{"formula": "Ir₃Fe", "sg": "C2/m, no. 12", "xc": "r2SCAN meta-GGA", "E_form [eV per atom]": -0.10}
{"formula": "Al₂Ag₂S₂TeSe", "sg": "P1, no. 1", "xc": "WC", "remark": "doubtful: it includes the strain energy of another functional's geometry", "E_form [eV per atom]": -0.58}